{"formula": "PtPdNi₂Mn", "sg": "#11", "xc": "r²SCAN", "sizes of spin moments (with spin-orbit coupling, Mn) [μB]": 3.86, "sizes of spin moments (with spin-orbit coupling, Ni) [μB]": 0.84, "sizes of spin moments (with spin-orbit coupling, Pd) [μB]": 0.24, "sizes of spin moments (with spin-orbit coupling, Pt) [μB]": 0.29, "net spin moment (with spin-orbit coupling) [μB per formula unit]": 5.98}
{"formula": "Ir₂MnHf₃", "sg": "#65", "xc": "r²SCAN", "mean Bader charge (Hf) [e]": 1.59, "mean Bader charge (Mn) [e]": -0.77, "mean Bader charge (Ir) [e]": -2.00}
{"formula": "Zn₂HgSeTe₂", "sg": "#44", "case": "+0.5% uniaxial strain along [010]", "xc": "Stillinger-Weber (force field)", "volume [Å³/atom]": 28.2}
{"formula": "WMoRuCo", "sg": "Pmm2", "xc": "vdW-DF-cx", "density of states within about 0.2 eV of the Fermi level [states/eV per atom]": 1.058, "mean Fermi velocity [10⁵ m/s]": 3.522}
{"formula": "C₁₀H₈AgClN₂", "sg": "#15", "case": "negative charge carriers (e⁻)", "xc": "r2SCAN + SOC", "remark": "The undoped crystal's own electrons and holes change the coefficient by 10 μV/K or more up to 10¹⁸ per cm³ at 900 K, and the second set's often at heavier doping and lower temperature too. Those values hang on the gap, and on giving electrons and holes the same relaxation time. r2SCAN usually makes a gap too narrow. HSE06 gives these bands a gap of 2.67 eV; The electrons are so heavy that they may hop rather than move in bands, which the calculation assumes", "highest power factor over relaxation time (300 K) [×10¹⁰ W/(m K² s)]": 5.0, "highest power factor over relaxation time (600 K) [×10¹⁰ W/(m K² s)]": 5.2, "highest power factor over relaxation time (900 K) [×10¹⁰ W/(m K² s)]": 4.5}
{"formula": "Al₄Pt₃IrCa₂", "sg": "#115", "xc": "r²SCAN", "states at Fermi level with spin-orbit coupling [per eV per atom]": 0.35, "cohesive energy with spin-orbit coupling [eV/atom]": 5.08}
{"formula": "Ru₄LaSb₁₂", "sg": "#204", "xc": "PET-MAD, Reuss's bound at 300 K, on a structure that the potential relaxed and DFT didn't", "bulk modulus [GPa]": 80, "observed": "bulk modulus 98 GPa (filled skutterudite)"}
{"formula": "Nb₅Te₄(100) on a CeO₂(110) substrate", "xc": "r2SCAN+rVV10", "shortest distance across [Å]": 1.92, "interface dipole [eV]": 0.820}
{"formula": "TlFeMo2O8", "sg": "P-3m1", "xc": "HSE06", "formation energy [eV/atom]": -1.80}
{"formula": "Fe₃Ti₂Zr", "sg": "#123", "case": "point defect Cu_Fe (next to 6 Fe, 4 Ti and 4 Zr), 1 in 12", "xc": "r²SCAN", "lattice constant a [Å]": 3.006, "lattice constant c [Å]": 9.154, "mean distance from the doped site to its 14 nearest neighbours [Å]": 2.833, "change in volume per atom [%]": 0.820}
{"formula": "In₃AgAs₂Se₂", "sg": "#115", "xc": "r2SCAN+rVV10", "vibrational free energy (50 K) [meV/atom]": 23, "vibrational free energy (100 K) [meV/atom]": 17, "vibrational free energy (200 K) [meV/atom]": -10, "vibrational free energy (298 K) [meV/atom]": -48, "vibrational free energy (600 K) [meV/atom]": -207, "vibrational free energy (1000 K) [meV/atom]": -478}
{"formula": "MgGeN₂ (magnesium germanium nitride)", "sg": "#122", "case": "point defect C_N, in equilibrium with the phases into which the crystal would decompose", "xc": "r2SCAN with HSE06 band edges", "formation energy with Fermi level in mid gap [eV]": 2.92}
{"formula": "PbBa₂GeO₆", "sg": "#4", "xc": "PBEsol", "elastic Debye temperature [K]": 260.4}
{"formula": "PdLiKF₅", "sg": "#15", "xc": "HSE06", "calculated least direct gap [eV]": 2.59}
{"formula": "D019 Ti3In", "sg": "P63/mmc", "xc": "r²SCAN", "superconducting temperature at other mu star (0.10) [K]": 0.15, "superconducting temperature at other mu star (0.16) [K]": 0.00}
{"formula": "LaCuGa11", "sg": "C2/m", "xc": "r²SCAN", "mean Bader basin volume (La) [Å³]": 23.6, "mean Bader basin volume (Cu) [Å³]": 14.0, "mean Bader basin volume (Ga) [Å³]": 18.1}
{"formula": "IrFe₂Ti", "sg": "#123", "xc": "r²SCAN", "states at Fermi level with spin-orbit coupling [per eV per atom]": 0.42, "cohesive energy with spin-orbit coupling [eV/atom]": 5.43}
{"formula": "PtNi₂Ag₂O₆", "sg": "#12", "xc": "r2SCAN+U", "plasma frequency [eV]": 1.59, "rms Fermi velocity [×10⁵ m/s]": 1.87, "resistivity times mean free path [×10⁻¹⁶ Ω m²]": 39.3, "lowest plasma frequency [eV]": 1.44, "highest plasma frequency [eV]": 1.68, "resistivity times mean free path along best axis [×10⁻¹⁶ Ω m²]": 34.5}
{"formula": "Cu₂SbCl₆", "sg": "#5", "xc": "r2SCAN+U+rVV10", "band centre from the valence band top (filled shells, Cl 3p) [eV]": -2.89}
{"formula": "CaTiO₃ (calcium titanate)", "sg": "#127", "xc": "PBEsol", "onset of strong absorption (10 per μm) [eV]": 2.671, "reflectance at 589 nm [%]": 23.36, "refractive index at 589 nm": 2.871, "extinction coefficient at 589 nm": 0.005, "refractive index at 193 nm": 2.155, "extinction coefficient at 193 nm": 0.987, "observed": "CaTiO3 (perovskite, Pnma): refractive index 2.34 (at 589 nm)"}
{"formula": "In₅AlFe₄Mn₂", "sg": "#139", "xc": "r²SCAN", "volume [Å³/atom]": 16.5}
{"formula": "CrSbO₄ (chromium antimonate)", "sg": "#14", "xc": "r2SCAN+U", "electron density of states mass [m_e]": 0.54, "effective density of conduction states at 300 K [per cm³]": 9.9e+18, "distance to the next conduction band of its spin [eV]": 0.69, "hole mass [m_e]": 8.0, "hole density of states mass [m_e]": 16, "effective density of valence states at 300 K [per cm³]": 1.6e+21}
{"formula": "InCs₆As₃", "sg": "#11", "xc": "r2SCAN+rVV10", "mean Bader basin volume (Cs) [Å³]": 37.7, "mean Bader basin volume (In) [Å³]": 27.7, "mean Bader basin volume (As) [Å³]": 45.4}
{"formula": "TeOF₂", "sg": "#4", "case": "hole carriers", "xc": "HSE06 + SOC", "Seebeck coefficient at 300 K (doping 1e+18 per cm³) [μV/K]": 618, "Seebeck coefficient at 300 K (doping 1e+19 per cm³) [μV/K]": 420, "Seebeck coefficient at 300 K (doping 1e+20 per cm³) [μV/K]": 227, "Seebeck coefficient at 300 K (doping 1e+21 per cm³) [μV/K]": 72}
{"formula": "In₂Si₂S₃O₃", "sg": "#1", "xc": "PET-MAD-S 1.6 (machine-learned potential)", "volume [Å³/atom]": 17.1}
{"formula": "KLuS₂ (potassium lutetium sulfide)", "sg": "#166", "case": "at 600 K", "xc": "r²SCAN", "median speed (heat carriers along the worst direction) [km/s]": 1.7, "median lifetime (heat carriers along the worst direction) [ps]": 14}
{"formula": "W₂Sr₃O₉", "sg": "#15", "case": "point defect Cl_O, site 8f at 0.16 0.01 0.41, in the growth that favours it most", "xc": "r2SCAN with HSE06 band edges", "remark": "further charges may be stable", "formation energy with Fermi level in mid gap [eV]": 1.06}
{"formula": "Ga₃MgLa", "sg": "#119", "xc": "r²SCAN", "absorption of a small sphere in water (400 to 700 nm) [μm²/μm³]": 11, "absorption of a small sphere in water (700 to 1350 nm) [μm²/μm³]": 4.7}
{"formula": "Ta4Ir5Zn", "sg": "P4/mmm", "xc": "r²SCAN", "plasma frequency [eV]": 6.48, "rms Fermi velocity [×10⁵ m/s]": 5.81, "resistivity times mean free path [×10⁻¹⁶ Ω m²]": 7.52, "lowest plasma frequency [eV]": 5.35, "highest plasma frequency [eV]": 6.98, "resistivity times mean free path along best axis [×10⁻¹⁶ Ω m²]": 6.30}
{"formula": "Ag2HgSiSe4", "sg": "I-42m", "xc": "PBEsol", "density [g/cm³]": 6.28, "energy above competing phases [meV/atom]": 17, "states at Fermi level [per eV per atom]": 0.00}
{"formula": "Ba5HfN4F2", "sg": "Amm2", "xc": "HSE06", "electronic permittivity": 4.88, "refractive index": 2.21, "birefringence": 0.070, "reflectance below the gap": 0.142, "electronic polarisability [Å³ per formula unit]": 35.5}
{"formula": "Tl₂PbSe₂O₈", "sg": "#166", "xc": "r2SCAN+rVV10", "hole mass (in the ab plane) [m_e]": 2.5, "hole mass (along c) [m_e]": 3.8}